We ran r²SCAN on ordered Rb1.5Na0.5AgH3 (P-3m1) and found that its r2SCAN gap without the coupling is 2.18 eV.
When VPdPt2 (I4/mmm) is calculated with r²SCAN, the states at the Fermi level per eV per atom of its element (V 3d) is 1.28, the states at the Fermi level per eV per atom of its element (Pd 4d) is 0.38 and the states at the Fermi level per eV per atom of its element (Pt 5d) is 0.39.
We ran r²SCAN on Rb2TlPuO6 (I4/mmm) and found that its energy above hull is 1 meV/atom, its cohesive energy is 4.30 eV/atom, its density is 7.18 g/cm³ and its formation energy with spin-orbit coupling is -1.963 eV/atom.
When SnIr3Te5 (P2/m) is calculated with r²SCAN, the volume is 23.8 Å³ per atom.
We ran r²SCAN on TlAlV2O8 (C2/m) and found that its elastic constant (C44) is 48.6 GPa, its elastic constant (C55) is 47.8 GPa, its elastic constant (C66) is 50.2 GPa, its elastic constant (C15) is 16.7 GPa, its elastic constant (C25) is -2.4 GPa and its elastic constant (C35) is 13.3 GPa.
When BaSrCdTeO6 (Cm) (on the lattice of BaSrZnTeO6) is calculated with r²SCAN, the theoretical band gap is 2.84 eV.
When Cd2Zn2TeSe3 (C2) is calculated with r²SCAN+rVV10 shifted to the HSE06 gap, the theoretical onset above band gap is 0.07 eV, the onset of direct absorption at 10 per μm is 3.20 eV, the direct absorption at 589 nm is 3.5 per μm and the efficiency of an ideal solar cell 0.5 μm thick by direct absorption is 24.8 %.
When CaPt2Sn (P6_3/mmc) is calculated with r²SCAN, the wavelength (dip in reflectance) is 420 nm and the reflectance (dip in reflectance) is 39 %.
We ran r²SCAN+U on RbMnP3O9 (R3) and found that its energy above hull is 0.0 meV/atom and its density is 2.74 g/cm³.
When YbCo2 (Fd-3m) ((001)-plane biaxial strain: +2%) is calculated with PBEsol, the net moment is 0.90 μB per atom.
We ran HSE06 + SOC on hole carriers in layered perovskite La2Ti2O7 (P2_1) (remark: The holes are so heavy that they may hop rather than move in bands, which the calculation assumes) and found that its highest power factor over relaxation time (300 K) is 4.6 ×10¹⁰ W/(m K² s) and its highest power factor over relaxation time (600 K) is 5.4 ×10¹⁰ W/(m K² s).
When CaPb2Zr3O9 (Cmmm) (under 4.5 GPa pressure) is calculated with PBEsol, the theoretical band gap is 2.91 eV.
We ran r²SCAN + SOC on negative charge carriers (e⁻) in 2H ε-GaSe and found that its Seebeck coefficient at 900 K (doping 1e+18 per cm³) is -683 μV/K, its Seebeck coefficient at 900 K (doping 1e+19 per cm³) is -485 μV/K, its Seebeck coefficient at 900 K (doping 1e+20 per cm³) is -292 μV/K and its Seebeck coefficient at 900 K (doping 1e+21 per cm³) is -124 μV/K.
When hole carriers in Ir3Ge7 (Im-3m) is calculated with r²SCAN + SOC (remark: The undoped crystal's own electrons and holes change the coefficient by 10 μV/K or more up to 10²¹ per cm³ at 300 K, up to 10²¹ at 600 K and up to 10²¹ at 900 K, and the second set's often at heavier doping and lower temperature too. Those values hang on the overlap, and on giving electrons and holes the same relaxation time. HSE06 gives these bands no gap), the Seebeck coefficient at 300 K (doping 1e+18 per cm³) is 38 μV/K, the Seebeck coefficient at 300 K (doping 1e+19 per cm³) is 38 μV/K, the Seebeck coefficient at 300 K (doping 1e+20 per cm³) is 38 μV/K and the Seebeck coefficient at 300 K (doping 1e+21 per cm³) is 23 μV/K.
When Fe3Rh2 (R-3m) is calculated with HSE06, the theoretical band gap is 0.00 eV.
When KNaSnF6 (Pna21) is calculated with r²SCAN + SOC, the valence spin splitting is 0.00 meV and the conduction spin splitting is 0.00 meV.